Simulation summary

r2SCAN+U run on Li4V3O7 in P1 finished: volumetric mass density = 4.05 g/cc, decomposition energy (negative if stable) = 27 meV per atom
MS2 run on In2AlP2As in P3m1 finished: direction-averaged hole mass mh (harmonic mean) = 0.202 m₀
r2SCAN meta-GGA run on Na5InO4 in Fmmm, nonmagnetic calculation finished: theoretical energy gap = 1.75 eV
PBE+D3(BJ) run on In6TeSSe4 in Cm, isolated sheet, layer count 1 finished: cleavage energy Ecl = 0.53 J/m^2
rVV10 run on PdSiGe in I-4m2 finished: mean density of states in a window of roughly ±0.2 eV centred on EF = 0.541 states/eV per atom, avg. Fermi velocity vF = 7.077 10⁵ m/s
r2SCAN+rVV10 run on Rb6Po2S in P-62m finished: magnetic moment = 0.00 μ_B/atom
r2SCAN meta-GGA run on K2OsSnH6 in Fm-3m finished: magnetic moment = 0.00 μ_B/atom
r2SCAN+D4 run on Bi3SBr7 in P3m1 finished: volumetric mass density = 5.41 g/cc, decomposition energy (negative if stable) = 14 meV per atom
DFT-LDA run on WGeSi in Cmcm, (001) surface, 4.6 Å film finished: mean nearest-neighbour distance = 2.544 Å, slab thickness d between the centres of the outermost atoms = 3.104 Å, minimum nearest-neighbour distance = 2.509 Å
r2SCAN+rVV10 run on MgV2O3 in P-3m1 finished: max. atomic moment = 2.07 Bohr magnetons, saturation magnetisation μ_0M_s = 0.00 T, min(E_non-FM) − EFM = -386 meV per magnetic atom
revTPSS run on HfZr2S6 in P-3m1 finished: theoretical energy gap = 0.00 eV
r2SCAN+rVV10 run on Sc2Te3 in R-3m finished: formation energy per atom = -1.38 eV atom⁻¹